At the r2SCAN level, Ca2Pt3InGa4 (P-4m2) shows a worst-axis ρ0λ of 30.6 ×10⁻¹⁶ Ω m².

At the r²SCAN+rVV10 level, Na3AcBi2Te6 (C2/m) shows an energy above the hull (EAH) of 8 meV per atom, an atomisation energy per atom of 3.25 eV atom⁻¹, a ρ of 6.08 g/cm³ and a formation energy per atom including spin-orbit coupling of -0.925 eV atom⁻¹.

At the r2SCAN level, Si clathrate VIII shows a heat of formation of 0.11 eV atom⁻¹.

According to r²SCAN+rVV10, La3Bi2Se (Immm) has a CIE L* of 65, an a* value of 1, a yellowness (b*) of -2 and a CIELAB chroma C* of 3.

At the r2SCAN level, the (100) face of InAl2P2As (I-4m2) (t_film = 6.0 Å) shows a surface energy of 0.92 J m-2.

According to r2SCAN, VFeNi2 (P4/mmm) has a ρ of 8.20 g/cm³.

According to LDA, K2HfI6 (R-3) has a calculated smallest direct gap of 2.119 eV.

According to r2SCAN, ErNiGe2 (Cmcm) has an average Er Bader charge of 1.65 e, an average Ni Bader charge of -0.60 e and an average Ge Bader charge of -0.52 e.

At the r2SCAN level, MgHf2Ir3 (P4/mmm) shows a rigidity modulus of 79.1 GPa, a Young's modulus of 206 GPa, a Poisson ratio of 0.30, a ρ of 15.9 g/cm³, a K of 176 GPa and a universal elastic anisotropy (AU) of 0.35.

According to r²SCAN+U, TlMnMoO6 (P312) has a Mn spin moment magnitude (with SOC) of 2.71 μ_B and a total spin magnetic moment with spin-orbit coupling of 3.30 μB per formula unit.

At the r²SCAN+U+rVV10 level, Tl3WBr8 (Cmc21) shows a W spin moment magnitude (with SOC) of 1.25 μ_B and a total spin magnetic moment with spin-orbit coupling of 0.97 μB per formula unit.

According to r2SCAN, Ru2Rh (C2/m) has a free-carrier plasma energy without interband screening of 7.25 eV, an unscreened plasma energy (minimum over polarisation directions) of 6.24 eV, a lowest bulk plasmon energy of 10.30 eV, a localized surface plasmon resonance quality factor −ε1/ε2 at 633 nm of 0.13, a solar absorptance αs (opaque) of 25 % and a T_vis of a 10 nm film of 6 %.

According to r²SCAN + SOC, anti-K2NiF4-type Ca4P2O has an intrinsic carrier conc. (T = 900 K) of 2.9e+15 per cm³.

According to r2SCAN, Ag2CuPO4 (P1) has a highest phonon frequency ω_max of 1095 1/cm, a highest LO phonon frequency at Γ of 1095 1/cm, a first moment of the normalized phonon density of states of 354 1/cm, a Debye temp. (from avg. phonon frequency) of 680 K, a width of the largest phonon bandgap of 292 1/cm and a vibrational energy at 0 K of 65.9 meV per atom.

According to PBEsol, Zn incorporated on the Ga sublattice (5-fold site) in CaNiGa6 (P4/mmm) (substitution level 1/24) has a substitution energy of 0.07 eV.

At the PBEsol level, chalcopyrite GaAlAs2 (I-42d) shows a lowest Γ-point phonon frequency excluding acoustic modes (imaginary reported as negative) of 80.14 1/cm, a lattice thermal conductivity (κxx + κyy + κzz)/3 at room temperature of 33.25 W/(m·K), a κph(300 K) perpendicular to the c axis of 33.29 W/(m·K) and a directionally averaged lattice thermal conductivity at room temperature without isotope scattering of 33.58 W/(m·K). As measured, Al0.5Ga0.5As (alloy, F-43m) has a thermal conductivity of 11 W/(m K) (alloy).